We ran EAM (force field) on PdPtFe2 (Pmmm, #47) and found that its unit cell volume (Z = 1) is 52.02 Å³.

When Ta3SbN4O4 (Cm) is calculated with r2SCAN, the unit cell volume (Z = 2) is 326.6 Å³.